DFT results

Within DFT (LDA), Cd2SiO4 in No. 139 is found to have a cell volume V (Z = 2) of 143.5 Å³. Sc4InAl2N7 in No. 160 was studied in DFT-PBE, where its cell volume V (hexagonal axes, Z = 3) equals 457.0 Å³ and its volume per atom equals 10.88 Å³.